{"formula": "AcAg2O4", "sg": "C2/c", "xc": "r²SCAN", "energy above hull [meV/atom]": 0.0, "cohesive energy [eV/atom]": 4.43, "density [g/cm³]": 8.27, "formation energy with spin-orbit coupling [eV/atom]": -1.487}
{"formula": "monoclinic CuInAl4Se8 (copper indium aluminum selenide)", "sg": "C2", "xc": "r²SCAN", "energy above hull [meV/atom]": 0.0, "cohesive energy [eV/atom]": 3.80, "density [g/cm³]": 4.39}
{"formula": "InF3", "sg": "Pnma", "xc": "r²SCAN", "energy above hull [meV/atom]": 20, "cohesive energy [eV/atom]": 4.04, "density [g/cm³]": 6.24, "measured": "InF3 (R-3c): cohesive energy = 4.31 eV per atom (heats of formation); InF3 (hexagonal, R-3c): density = 4.39 g/cm³ (298 K)"}
{"formula": "painite (Al9BCaO18Zr)", "xc": "r²SCAN", "energy above hull [meV/atom]": 0.0, "cohesive energy [eV/atom]": 6.57, "density [g/cm³]": 4.01, "measured": "density = 4.01 g/cm³ (painite, from specific gravity)"}
{"formula": "monoclinic K3Y2USe6 (potassium yttrium uranium selenide)", "sg": "C2/m", "xc": "r2SCAN+rVV10", "energy above hull [meV/atom]": 4, "cohesive energy [eV/atom]": 4.72, "density [g/cm³]": 4.77, "formation energy with spin-orbit coupling [eV/atom]": -1.901}
{"formula": "monoclinic KCuIrBr6 (potassium copper iridium bromide)", "sg": "C2", "xc": "r2SCAN+rVV10", "energy above hull [meV/atom]": 56, "cohesive energy [eV/atom]": 3.09, "density [g/cm³]": 4.84, "formation energy with spin-orbit coupling [eV/atom]": -0.698}
{"formula": "CsRbFeF6", "sg": "I-4m2", "xc": "r2SCAN+U", "energy above hull [meV/atom]": 8, "density [g/cm³]": 3.83}
{"formula": "orthorhombic BaSrZnS3 (barium strontium zinc sulfide)", "sg": "Pnma", "xc": "r2SCAN+rVV10", "energy above hull [meV/atom]": 8, "cohesive energy [eV/atom]": 4.49, "density [g/cm³]": 4.31}
{"formula": "monoclinic intermetallic Ba3ScBi3", "sg": "P2_1/c", "xc": "r2SCAN+rVV10", "energy above hull [meV/atom]": 0.0, "cohesive energy [eV/atom]": 3.76, "density [g/cm³]": 6.08, "formation energy with spin-orbit coupling [eV/atom]": -1.095}
{"formula": "monoclinic CsRb2K2P4 (cesium rubidium potassium phosphide)", "sg": "C2/m", "xc": "r2SCAN+rVV10", "energy above hull [meV/atom]": 6, "cohesive energy [eV/atom]": 2.59, "density [g/cm³]": 3.04}
{"formula": "orthorhombic intermetallic Sr6RhGa", "sg": "Amm2", "xc": "r²SCAN", "energy above hull [meV/atom]": 74, "cohesive energy [eV/atom]": 2.57, "density [g/cm³]": 3.38}
{"formula": "orthorhombic K2LiZnBr5 (potassium lithium zinc bromide)", "sg": "Cmc2_1", "xc": "r2SCAN+rVV10", "energy above hull [meV/atom]": 23, "cohesive energy [eV/atom]": 3.00, "density [g/cm³]": 3.57}
{"formula": "cubic K3Sb", "xc": "r2SCAN+rVV10", "energy above hull [meV/atom]": 0.0, "cohesive energy [eV/atom]": 1.94, "density [g/cm³]": 2.70, "formation energy with spin-orbit coupling [eV/atom]": -0.549, "measured": "density = 2.59 g/cm³ (cubic, X-ray density); K3Sb (hexagonal DO18, P63/mmc): formation enthalpy = -188 kJ/mol (298 K)"}
{"formula": "monoclinic RbPu3F10 (rubidium plutonium fluoride)", "sg": "C2/m", "xc": "r2SCAN+U", "energy above hull [meV/atom]": 41, "density [g/cm³]": 7.47}
{"formula": "cubic KTaBr6 (potassium tantalum bromide)", "sg": "F-43m", "xc": "r2SCAN+rVV10", "energy above hull [meV/atom]": 26, "cohesive energy [eV/atom]": 3.55, "density [g/cm³]": 4.20, "formation energy with spin-orbit coupling [eV/atom]": -1.276}
{"formula": "trigonal Cs3NaOs2O8 (cesium sodium osmium oxide)", "sg": "P-3m1", "xc": "r²SCAN", "energy above hull [meV/atom]": 38, "cohesive energy [eV/atom]": 4.51, "density [g/cm³]": 5.43, "formation energy with spin-orbit coupling [eV/atom]": -1.507}